DFT results

Calculations on Cs5CdNi4F15 (P63/mmc) with r²SCAN+U (remark: without LO-TO splitting) yield a maximum zone-center phonon frequency (no LO-TO splitting) of 486 cm⁻¹.

With r²SCAN, we obtain for ordered MgTe$_{0.75}$S$_{0.25}$ (Cm, #8) (remark: without LO-TO splitting) a maximum zone-center phonon frequency (no LO-TO splitting) of 309 cm⁻¹.

With r²SCAN, we obtain for AlB2-type VB2 (P6/mmm) (-0.8% biaxial strain in the (0001) plane) (remark: without LO-TO splitting) a maximum zone-center phonon frequency (no LO-TO splitting) of 968 cm⁻¹.

Calculations on TiSnTe4 (P3m1) (-1.5% biaxial strain in the (0001) plane) with r²SCAN+rVV10 (remark: without LO-TO splitting) yield a maximum zone-center phonon frequency (no LO-TO splitting) of 244 cm⁻¹.

Calculations on Sc2RuPd (P4/mmm) with GGA-PBEsol (remark: without LO-TO splitting) yield a maximum zone-center phonon frequency (no LO-TO splitting) of 325 cm⁻¹.

With GGA-PBEsol, we obtain for ordered Sn$_{0.25}$Si$_{0.25}$Ge$_{0.5}$ (Pm, #6) (+2% [010] uniaxial strain, lateral dimensions fixed) (remark: without LO-TO splitting) a maximum zone-center phonon frequency (no LO-TO splitting) of 369 cm⁻¹.

Calculations on MnO$_4$S (Pnma, #62) with r²SCAN+U (remark: without LO-TO splitting) yield a maximum zone-center phonon frequency (no LO-TO splitting) of 1221 cm⁻¹.

Calculations on CoCuPt$_2$ (P4/mmm, #123) with HSE12s (remark: without LO-TO splitting) yield a maximum zone-center phonon frequency (no LO-TO splitting) of 230 cm⁻¹.

Calculations on BaCa3Se4 (P4/mmm) (at 6 GPa) with r²SCAN (remark: without LO-TO splitting) yield a maximum zone-center phonon frequency (no LO-TO splitting) of 265 cm⁻¹.

Calculations on AlCuF$_6$ (R$\bar{3}$, #148) with r²SCAN (remark: without LO-TO splitting) yield a maximum zone-center phonon frequency (no LO-TO splitting) of 636 cm⁻¹.

Calculations on Br$_4$Cs$_2$InNa (P2/m, #10) with HSE (remark: without LO-TO splitting) yield a maximum zone-center phonon frequency (no LO-TO splitting) of 111 cm⁻¹.

Calculations on CoK$_2$O$_6$Se$_2$ (C2/m, #12) with r²SCAN+U (remark: without LO-TO splitting) yield a maximum zone-center phonon frequency (no LO-TO splitting) of 815 cm⁻¹.

Calculations on ordered TiSi$_{0.5}$Ge$_{0.5}$ (Pmmm, #47) with PET-OMat-S (machine-learned potential) (remark: without LO-TO splitting) yield a maximum zone-center phonon frequency (no LO-TO splitting) of 355 cm⁻¹.

With PET-OMAD-S (machine-learned potential), we obtain for Ag$_2$LaSn$_2$ (I4/mmm, #139) (remark: without LO-TO splitting) a maximum zone-center phonon frequency (no LO-TO splitting) of 196 cm⁻¹.

Calculations on Bi$_2$Cd$_4$O (I4/mmm, #139) with SevenNet-0 (machine-learned potential) (remark: doubtful: it relaxed to a cell whose proportions differ from the given one's by over 8%; without LO-TO splitting) yield a maximum zone-center phonon frequency (no LO-TO splitting) of 324 cm⁻¹.

With GFN1-xTB (tight binding), we obtain for HfPd$_8$ (I4/mmm, #139) (remark: without LO-TO splitting) a maximum zone-center phonon frequency (no LO-TO splitting) of 163 cm⁻¹.

With PET-OMat-S+D3(BJ) (machine-learned potential), we obtain for Ag3CuTl4Te8 (P-4) (remark: without LO-TO splitting) a maximum zone-center phonon frequency (no LO-TO splitting) of 169 cm⁻¹.

Calculations on CuCd2As2O8 (P-1) with GGA-PBEsol (remark: without LO-TO splitting) yield a maximum zone-center phonon frequency (no LO-TO splitting) of 822 cm⁻¹.

With PET-OMat-S (machine-learned potential), we obtain for B2 MnPd (Pm$\bar{3}$m, #221) ((110) biaxial strain, ε = -2%) (remark: not the ground state; without LO-TO splitting) a maximum zone-center phonon frequency (no LO-TO splitting) of 222 cm⁻¹.

Calculations on BeCd$_2$MgTe$_4$ (P3m1, #156) with GGA-PBEsol (remark: without LO-TO splitting) yield a maximum zone-center phonon frequency (no LO-TO splitting) of 453 cm⁻¹.

Calculations on CoMnO$_{12}$V$_4$ (P1, #1) with r²SCAN+U (remark: without LO-TO splitting) yield a maximum zone-center phonon frequency (no LO-TO splitting) of 957 cm⁻¹.

Calculations on AuOs$_2$Y$_3$ (P4/mmm, #123) with PET-OMat-S (machine-learned potential) (remark: without LO-TO splitting) yield a maximum zone-center phonon frequency (no LO-TO splitting) of 205 cm⁻¹.

Calculations on ordered Ga$_{0.5}$Al$_{0.5}$Se (I4/mcm, #140) with r²SCAN (remark: has imaginary modes; without LO-TO splitting) yield a maximum zone-center phonon frequency (no LO-TO splitting) of 416 cm⁻¹.

Calculations on MoTi$_5$ (P$\bar{1}$, #2) with EAM (force field) (remark: without LO-TO splitting) yield a maximum zone-center phonon frequency (no LO-TO splitting) of 305 cm⁻¹.

Calculations on MnNi$_5$ (Cmmm, #65) ([100], [010] shear strain component = +2.25%) with r²SCAN (remark: without LO-TO splitting) yield a maximum zone-center phonon frequency (no LO-TO splitting) of 289 cm⁻¹.

Calculations on MgS$_3$Te$_2$Zn$_4$ (Imm2, #44) with PET-OMat-S+D3(BJ) (machine-learned potential) (remark: without LO-TO splitting) yield a maximum zone-center phonon frequency (no LO-TO splitting) of 356 cm⁻¹.

Calculations on CsCuNa$_2$O$_2$ (I4/mmm, #139) with PET-MAD-S 1.6+D3(BJ) (machine-learned potential) (remark: without LO-TO splitting) yield a maximum zone-center phonon frequency (no LO-TO splitting) of 609 cm⁻¹.

Calculations on AlBrHgS (P3m1, #156) with r²SCAN+D3(BJ) (remark: without LO-TO splitting) yield a maximum zone-center phonon frequency (no LO-TO splitting) of 513 cm⁻¹.

With r²SCAN, we obtain for Se$_2$Zr (P2$_1$/m, #11) (remark: without LO-TO splitting) a maximum zone-center phonon frequency (no LO-TO splitting) of 238 cm⁻¹.

Calculations on SrMn2Al9 (P6/mmm) with PET-OMat-S (machine-learned potential) (remark: doubtful: it relaxed to a cell whose proportions differ from the given one's by over 8%; without LO-TO splitting) yield a maximum zone-center phonon frequency (no LO-TO splitting) of 428 cm⁻¹.

Calculations on InN$_4$Sc$_2$Y (Cmmm, #65) with GGA-PBEsol (remark: without LO-TO splitting) yield a maximum zone-center phonon frequency (no LO-TO splitting) of 623 cm⁻¹.

With PET-OMat-S+D3(BJ) (machine-learned potential), we obtain for Cd$_4$Hg$_2$STe$_5$ (P3m1, #156) (remark: without LO-TO splitting) a maximum zone-center phonon frequency (no LO-TO splitting) of 260 cm⁻¹.